Calculated properties

| Formula | Space group | Functional | Remark | Result |
|---|---|---|---|---|
| Ag₂ZnGeS₃Te | No. 8 | DFT (r2SCAN) | - | unit cell volume (16 atoms) 373.8 Å³ |
| LiScNiSn | No. 216 | mBEEF | - | unit cell volume (16 atoms) 246.9 Å³ |
| MgAl2Se4 | I-4 | r2SCAN+rVV10 | - | unit cell volume 351.1 Å³; number of formula units Z 2 |
| Hf3N4 | I-43d | DFT (PBE) | - | unit cell volume (28 atoms) 437.0 Å³; volume per atom 15.61 Å³ |
| KInHfTe₃ | No. 11 | r2SCAN+rVV10 | - | unit cell volume (Z = 2) 400.8 Å³ |
| CdZnGeS₄ | No. 74 | DFT (r2SCAN) | - | unit cell volume (28 atoms) 568.4 Å³ |
| V₂Ni₃Zn | No. 123 | DFT (PBEsol) | - | unit cell volume 68.76 Å³; number of formula units Z 1 |
| Zn₃Zr₂TiN₆ | No. 33 | r2SCANh | - | unit cell volume (48 atoms) 621.6 Å³ |
| Sr₂Mn₄PbGe₃ | No. 38 | DFT (r2SCAN) | doubtful: it relaxed to a cell whose proportions differ from the given one's by over 8% | unit cell volume (20 atoms) 448.4 Å³ |
| Rb₂MnBr₄ | No. 139 | DFT (r2SCAN) | not the ground state | unit cell volume 485.6 Å³; number of atoms in the cell 14 |
| LiMg2Ga | Fm-3m | DFT-LDA | - | unit cell volume (Z = 4) 278.2 Å³ |
| NbMoCSi | Pmm2 | MACE-MPA-0 (machine-learned potential) | - | unit cell volume (Z = 1) 53.31 Å³ |
| ordered CuIn₀.₅Ga₀.₅Te₂ | No. 121 | WC | - | unit cell volume (16 atoms) 453.8 Å³; volume per atom 28.36 Å³ |
| In₅GaAs₆ | No. 156 | PET-OMat-S (machine-learned potential) | - | unit cell volume (12 atoms) 344.7 Å³; volume per atom 28.73 Å³ |
| LiSn₄Se₈ | No. 216 | DFT (r2SCAN) | - | unit cell volume (52 atoms) 1366 Å³; volume per atom 26.26 Å³ |
| TlMgTiBr₆ | No. 9 | r2SCAN+U+rVV10 | - | unit cell volume (Z = 4) 1137 Å³ |
| Na2Ba2Po2O | I4/mmm | r2SCAN+rVV10 | - | unit cell volume 435.8 Å³; number of formula units Z 2 |
| CsTaS₃ | No. 186 | DFT (PBEsol) | - | unit cell volume 270.0 Å³; number of atoms in the cell 10 |
| C₇H₁₄INaO₆ | No. 20 | r2SCAN+rVV10 | - | unit cell volume 1180 Å³; number of atoms in the cell 116 |
| MgAlTiS4 | Imma | DFT (r2SCAN) | - | unit cell volume 546.3 Å³; number of formula units Z 4; volume per atom 19.51 Å³ |
| SrPbSn | P-3m1 | r2SCAN+rVV10 | - | unit cell volume (Z = 2) 200.8 Å³ |
| anatase TiO₂ | - | BEEF-vdW | - | unit cell volume (Z = 4) 141.7 Å³ |
| Si₇C | No. 215 | DFT-LDA | - | unit cell volume (8 atoms) 134.0 Å³ |
| Mg₃SnO | No. 221 | hybrid DFT (HSE06) | - | unit cell volume 81.77 Å³; number of atoms in the cell 5 |
| 4H-BaMnO₃ | - | SevenNet-l3i5 (machine-learned potential) | not the ground state | unit cell volume (20 atoms) 269.3 Å³; volume per atom 13.47 Å³ |
| tetragonal zircon BiVO₄ | No. 141 | SCAN | - | unit cell volume 342.5 Å³; number of formula units Z 4; volume per atom 14.27 Å³ |
| gamma2′-AuCd | - | DFT-LDA | - | unit cell volume 70.32 Å³; number of atoms in the cell 4 |
| CeSeF | P4/nmm | DFT (PBEsol) | - | unit cell volume (Z = 2) 113.5 Å³ |
| GeTaCSn | No. 156 | DFT (PBEsol) | - | unit cell volume (Z = 2) 147.2 Å³ |
| Cs₄Sr₃Br₁₀ | No. 139 | r2SCAN+rVV10 | - | unit cell volume (34 atoms) 1436 Å³ |
| trigonal Cs₃Sb₂Cl₉ | No. 150 | DFT-LDA | - | unit cell volume 415.1 Å³; number of atoms in the cell 14 |
| Ru₂TiSi | No. 225 | rVV10 | - | unit cell volume (Z = 4) 219.5 Å³ |